| Crystal | Symmetry | Theory | Result |
|---|---|---|---|
| ε-Ti₂N | P4₂/mnm | hybrid DFT (HSE06) | unit cell volume (6 atoms) 72.42 Å³ |
| ZrScCu | P4/nmm | DFT-PBEsol | unit cell volume (Z = 2) 113.4 Å³ |
| Li₂TaVS₄ | Amm2 | DFT (r2SCAN) | unit cell volume (16 atoms) 240.8 Å³; volume per atom 15.05 Å³ |
| VWGeSi3 | P4mm | MACE-MPA-0 (machine-learned potential) | unit cell volume 81.35 Å³; number of atoms in the cell 6 |
| WRe₂OsC₂ | P3m1 | DFT (r2SCAN) | unit cell volume (6 atoms) 69.78 Å³; volume per atom 11.63 Å³ |
| MoO₃ | P6/mmm | PET-OMat-S (machine-learned potential) | unit cell volume 181.9 Å³; number of formula units Z 3 |
| Sc2AsSe | C2/m | DFT (LDA) | unit cell volume (8 atoms) 153.4 Å³; volume per atom 19.18 Å³ |
| YCo(BO₃)₂ | P3̄1c | r²SCAN+U | unit cell volume 195.2 Å³; number of atoms in the cell 20 |
| Rb₆TlMnO₆ | P2₁ | r²SCAN+U | unit cell volume 606.2 Å³; number of atoms in the cell 28; volume per atom 21.65 Å³ |
| In₄Se₅S₃ | Cm | HSE06+D3(BJ) | unit cell volume 567.4 Å³; number of formula units Z 2 |
| Eu₂ZnGe₂OS₆ | P4̄2₁m | RPBE | unit cell volume 579.1 Å³; number of atoms in the cell 24 |
| Bi2ZrO4Se | P4/mmm | DFT (r2SCAN) | unit cell volume (Z = 1) 124.0 Å³ |
| MgLaCuZn | F4̄3m | DFT (r2SCAN) | unit cell volume (16 atoms) 337.3 Å³ |
| FeCoNi₂ | Pmmm | DFT-PBEsol | unit cell volume 42.38 Å³; number of atoms in the cell 4; volume per atom 10.59 Å³ |
| ordered Sc₀.₅In₀.₅N | P3m1 | LAK | unit cell volume 61.87 Å³; number of atoms in the cell 4 |
| BaCuSb | P6₃/mmc | DFT (r2SCAN) | unit cell volume (6 atoms) 175.4 Å³ |